{"formula": "KNb(BO3)2", "sg": "R-3", "xc": "r2SCAN", "unit cell volume (hexagonal axes, 30 atoms) [Å³]": 376.2}
{"formula": "Hf3NbCN2", "sg": "Imm2, no. 44", "xc": "MACE-MPA-0 (machine-learned potential)", "unit cell volume [Å³]": 184.4, "number of formula units Z": 2}
{"formula": "ordered CsMg0.5Cd0.5Sb", "sg": "P-4m2, no. 115", "xc": "mBEEF", "unit cell volume [Å³]": 224.8, "number of atoms in the cell": 6}
{"formula": "AlB3P4", "sg": "Imm2, no. 44", "xc": "PBE+D3(BJ)", "unit cell volume (Z = 2) [Å³]": 269.2, "volume per atom [Å³]": 16.82}
{"formula": "InGeSb", "sg": "Cm, no. 8", "xc": "PBEsol", "unit cell volume [Å³]": 142.3, "number of formula units Z": 2, "volume per atom [Å³]": 23.72}
{"formula": "Sr2BaBN3", "sg": "P4/mmm, no. 123", "xc": "MACE-MPA-0 (machine-learned potential)", "unit cell volume [Å³]": 134.4, "number of atoms in the cell": 7}
{"formula": "Li3H(OH)2", "sg": "P21/m", "xc": "r²SCAN+D4", "unit cell volume [Å³]": 153.1, "number of atoms in the cell": 16, "volume per atom [Å³]": 9.570}
{"formula": "Ru3AlSb4", "sg": "Pmn2_1, no. 31", "xc": "r²SCAN+rVV10", "unit cell volume [Å³]": 617.9, "number of formula units Z": 4}